Computed values

hybrid DFT (HSE06) gives Pr4SmN5 (I4) (remark: 4f levels left out) a computed minimum vertical gap between the valence and conduction bands of 0.70 eV.
DFT (r2SCAN) predicts that Ca8Pt2Au (Cm) has a computed band gap with SOC of 0.00 eV.
DFT (r2SCAN) predicts that Sr3Rh7Sn2 (R-3m) has a colour parameter L* of 81, a CIELAB a* of 1, a b* (CIELAB color) of 5 and a chroma C* of 5.
r2SCAN+rVV10 with HSE06 band edges gives an I4_1/a ZrGeO4(001)/Pmc2_1 ScAlN2(010) [wurtzite (10-10)] stack, fit 2 a valence band lineup (ZrGeO4 measured from ScAlN2) of -2.32 eV and a conduction band lineup (ZrGeO4 measured from ScAlN2) of -0.712 eV.
DFT (r2SCAN) gives TlIr(PO4)2 (C2/m) a hole effective mass along the b axis of 2.4 m_e, a hole effective mass mh* normal to the (001) plane of 2.9 m_e and a mh* along a of 6.8 m_e.
DFT (r2SCAN) predicts that YPd4CuZn2 (R-3m) has a computed band gap of 0.00 eV.
r2SCANh predicts that Bi2ZnB2O7 (bismuth zinc oxyborate) (Pba2) has a rigidity modulus μ of the isotropic aggregate of 50.7 GPa, an isotropic Young's modulus of 131 GPa, a polycrystalline Poisson's ratio ν of 0.291, a C11 of 176 GPa, a C12 of 65.2 GPa and a C13 of 73.4 GPa.
r2SCAN+rVV10 predicts that amorphous Si75Zr25 oxide (remark: a learned potential made the glass; this method failed its lab check; its conductivities tend to be low) has an AF thermal conductivity at 100 K of 0.394 W m⁻¹ K⁻¹, an AF thermal conductivity at 150 K of 0.528 W m⁻¹ K⁻¹, an AF thermal conductivity at 200 K of 0.620 W m⁻¹ K⁻¹, an AF thermal conductivity at 250 K of 0.686 W m⁻¹ K⁻¹, an AF thermal conductivity at 400 K of 0.808 W m⁻¹ K⁻¹ and an AF thermal conductivity at 500 K of 0.853 W m⁻¹ K⁻¹.